Computed values

Ca3NF3 (P2_1/m) by LDA → conventional cell volume (Z = 2) 202.6 Å³
Na3MoO4Cl (P4/nmm) by AM05 → volume of the unit cell 308.0 Å³, number of atoms in the cell 18
2H-tungsten diselenide by vdW-DF → unit cell volume (Z = 2) 139.6 Å³
SrLi4Sb2 (R-3m) by PBEsol → volume of the unit cell (hexagonal axes, 21 atoms) 471.8 Å³
In2ZrHf3C2 (P-3m1) by PBEsol → unit cell volume 278.0 Å³, number of atoms in the cell 16
SnO2 (P3121) by MACE-MPA-0+D3(BJ) (machine-learned potential) → unit cell volume (Z = 3) 142.3 Å³, volume per atom 15.81 Å³
zinc-blende InAs (F-43m) by PBEsol → volume of the conventional unit cell (8 atoms) 226.2 Å³
Au3Ni (I4/mmm) by EAM (force field) → unit cell volume 124.9 Å³, number of formula units Z 2
V2ZrSrO8 (P-3m1) by r2SCAN0 → conventional cell volume 185.2 Å³, number of atoms in the cell 12, volume per atom 15.43 Å³
Ta2VC3 (Immm) by PET-MAD-S 1.6 (machine-learned potential) → conventional cell volume (Z = 2) 125.1 Å³
Fe2NaF6 (P4_2/mnm) by PBE+U → cell volume 233.1 Å³, number of formula units Z 2, volume per atom 12.95 Å³
W4S7Se (Pm) by PET-MAD-S 1.6+D3(BJ) (machine-learned potential) → unit cell volume 219.7 Å³, number of formula units Z 1, volume per atom 18.30 Å³